[r2SCAN meta-GGA] Er2CO in C2/c, (24-1) surface (remark: on (24−1), next to C and Er): adsorption energy ΔE_ads of H2 dissociated into neighboring fragments, calculated with r2SCAN = -0.80 eV
[r2SCAN meta-GGA] α-PuSi2: bulk modulus B = 97 GPa
[r2SCAN meta-GGA] Ru3TaSc2 in Cmmm: unscreened free-carrier plasma energy ħω_p = 5.23 eV, lowest of the three principal unscreened plasma energies = 4.67 eV, lowest plasmon frequency = 12.16 eV, solar absorptance at zero transmittance = 46 %, luminous transmittance of a 10 nm thick film = 20 %, spectral width of the indefinite-permittivity range = 0.00 eV
[r2SCAN+rVV10] SnCuYTe3 in P2_1/m: n(Te 5s) per atom summed over filled states = 1.8, occupied Te 5s band centre relative to the VBM = -11.22 eV, n(Te 5p) per atom summed over filled states = 4.6, occupied Te 5p band centre relative to the VBM = -2.67 eV
[r2SCAN + SOC] Y3ONS2 in C2/m, electrons: maximum S²σ/τ at 300 K = 9.2 ×10¹⁰ W/(m K² s), maximum S²σ/τ at 600 K = 19 ×10¹⁰ W/(m K² s), maximum S²σ/τ at 900 K = 30 ×10¹⁰ W/(m K² s)
[HSE06 + SOC] Ca4O3F2 in C2/m, p-type carriers: Seebeck coefficient at 900 K and a carrier concentration of 1e+18 cm⁻³ = 808 uV/K, Seebeck coefficient at 900 K and a carrier concentration of 1e+19 cm⁻³ = 609 uV/K, Seebeck coefficient at 900 K and a carrier concentration of 1e+20 cm⁻³ = 412 uV/K, Seebeck coefficient at 900 K and a carrier concentration of 1e+21 cm⁻³ = 218 uV/K
[r2SCAN+D3(BJ)] SnNbHf2S8 in P2/m, +1% uniaxial strain parallel to [001]: N(E) within ~0.4 eV of E_F = 0.263 states/eV per atom, ΔE vs. the undeformed cell = 0.848 meV/atom, longitudinal stress in uniaxial tension (+) or compression (−) = 1.271 GPa
[r2SCAN+rVV10] RbPbScCl6 in P-31c: shortest Sc–Cl bond length = 2.50 Å, shortest Pb–Cl bond length = 2.88 Å, shortest Rb–Cl bond length = 3.22 Å